First-principles data

compound, symmetry, theory, result
tetragonal HfV₂, I4₁22, r²SCAN, L* 81; CIE a* -1; color parameter b* 1; C* (CIELAB color) 1
monoclinic Y₃Zn₄Si₂, C2/m, r²SCAN, V_zz at the Si nucleus -1.38 ×10²¹ V/m²; asymmetry parameter of the electric field gradient at Si 0.58